We ran r2SCAN meta-GGA on a neutral Ca monovacancy in Ca3Sc2Si3O12 garnet (Ca-rich conditions) and found that its formation energy is 10.7 eV.
When a neutral Te monovacancy in Mg2Cd2Te3Se [P-4m2, no. 115] (Te-rich conditions) is calculated with r2SCAN meta-GGA, the formation energy is 2.8 eV.
We ran rMS-RPBEl on a neutral Ga antisite on the Rh site in CaRhGa3 intermetallic [I4mm, no. 107] (pure-element reservoirs, 25-atom supercell) (remark: doubtful: it includes the strain energy of another functional's geometry) and found that its formation energy is 0.7 eV.
We ran r2SCAN+rVV10 on a neutral Ag monovacancy in Ag2BeSiTe4 [I-4, no. 82] (Wyckoff position 2a at (0, 0, 0), Ag-rich limit) and found that its formation energy is 0.4 eV.